Simulation summary

rhombohedral AlCr2C in R-3m, no. 166 was studied in r2SCAN, where its nearest-neighbour bond length d(Cr–C) equals 1.99 angstrom and its nearest-neighbour bond length d(Cr–Al) equals 2.73 angstrom. Sr2MgZn2 in P4/mbm was studied in r2SCAN, where its density of states at the Fermi level equals 0.87 per eV per atom. Ge0.05Sb0.27Se0.18S0.5 glass was studied in r2SCAN+rVV10 (remark: a learned potential made the glass), where its harmonic vibrational heat capacity per unit mass at 100 K equals 0.234 J/(g K), its harmonic vibrational heat capacity per unit mass at 150 K equals 0.288 J/(g K), its harmonic vibrational heat capacity per unit mass at 200 K equals 0.318 J/(g K), its harmonic vibrational heat capacity per unit mass at 250 K equals 0.335 J/(g K), its harmonic vibrational heat capacity per unit mass at 300 K equals 0.346 J/(g K) and its harmonic vibrational heat capacity per unit mass at 400 K equals 0.357 J/(g K). BiZnInS4 in Imma was studied in r2SCAN, where its B/G equals 2.65, its longitudinal sound velocity equals 4.48 km/s, its transverse speed of sound equals 2.24 km/s, its average sound velocity equals 2.52 km/s, its Debye temperature equals 263 K and its minimum lattice contribution to the thermal conductivity equals 0.61 W/(m K). RhClF8 in P-1 was studied in HSE06, where its theoretical direct band gap equals 2.03 eV. rhombohedral Hg5Se3Te2 in R3m, no. 160 was studied in r2SCAN+SOC, where its average volume per atom equals 31.6 Å³ per atom. orthorhombic InSiP3 in Pnma, no. 62 was studied in HSE06+SOC, where its number density of carriers of each sign without doping at 300 K equals 1e+15 per cm³, its number density of carriers of each sign without doping at 600 K equals 4e+17 per cm³ and its number density of carriers of each sign without doping at 900 K equals 4e+18 per cm³. Within r2SCAN+rVV10, monoclinic HgMgSe2 in Cm, no. 8 is found to have a theoretical direct gap E_g,dir with spin-orbit coupling included of 1.12 eV. monoclinic USc2Cs2Se6 in C2/m, no. 12 was studied in r2SCAN+rVV10, where its effective mass of holes in the a direction equals 3.6 m₀ and its effective mass of holes in the b direction equals 5.2 m₀. tetragonal NbTiCu6S8 in P-4m2, no. 115 was studied in r2SCAN, where its incompressibility equals 41 GPa. Zn5Al3 in Cmmm was studied in r2SCAN, where its ρλ product along the least favorable axis equals 6.88 ×10⁻¹⁶ Ω m². Within r2SCAN, a neutral phosphorus vacancy (VP) in orthorhombic BiAg2Na4P in Amm2, no. 38 (at the P-rich extreme) is found to have a formation enthalpy of 2.26 eV.